Sn2Au8Ge (C2/m, no. 12) by r²SCAN -> imaginary part of the interband dielectric function at 0.5 eV 136, imaginary part of the interband dielectric function at 0.75 eV 75, imaginary part of the interband dielectric function at 1 eV 50, imaginary part of the interband dielectric function at 1.25 eV 39, imaginary part of the interband dielectric function at 1.5 eV 29, imaginary part of the interband dielectric function at 2 eV 16
SnGaInF6 (P3m1, no. 156) by r2SCAN+rVV10 -> upper limit of the energy barrier to polarisation reversal 299 meV per atom, upper limit on the depth of the polar energy well 299 meV per atom, ideal polarisation reversal field (upper limit) 64.5 MV/cm, energy of the nonpolar reference structure relative to the polar phase 299 meV per atom
ordered Sn0.4Ge0.6Se (Immm, no. 71), biaxial ε_∥ = +1.5%, (001) plane by vdW-DF2 -> calculated minimum direct band gap 0.231 eV
Al2O3 (C2/m, no. 12) by r2SCAN shifted to the HSE06 gap -> long-wavelength refractive index 1.69, high-frequency dielectric constant ε_∞ 2.84, n(589 nm) 1.70, long-wavelength birefringence 0.008, birefringence at 589 nm 0.008, Abbe number 82; vs experimental value: Al2O3 (amorphous): electronic permittivity = 3.2; Al2O3 (phase not stated): refractive index = 1.768 (single crystal, at 589.3 nm, 300 K), size of the birefringence = 0.008
InPt5Te (P4/mmm, no. 123) by r²SCAN -> bulk modulus B_0 177 GPa
InRuCo2C (P4/mmm, no. 123) by r²SCAN -> magnitude of the Ru quadrupole coupling constant 77.4 MHz, Ru NQR frequency ν_NQR (highest line) 23.2 MHz, EFG tensor eigenvalue V_zz for In 7.16 ×10²¹ V/m², indium electric field gradient (EFG) asymmetry parameter 0.00, magnitude of the In quadrupole coupling constant 134 MHz, In NQR frequency ν_NQR (highest line) 22.3 MHz
Nb2InBa3O9 (P-3m1, no. 164) by r²SCAN -> average Bader volume of Ba 21.8 Å³, average Bader volume of In 11.0 Å³, average Bader volume of Nb 9.4 Å³, average Bader volume of O 13.0 Å³
TiPdF6 (R-3, no. 148), at T = 600 K by r²SCAN -> third-order force as a percentage of the second-order force for classical thermal displacements 29, four-phonon share of heat-carrying phonon scattering in per cent 31, percentage of κ_lat carried by phonon coherences 21